At the r2SCAN level, Ni5Ba10O17 (Immm, #71) shows a centre of gravity of the occupied O p-orbital PDOS of -2.48 eV.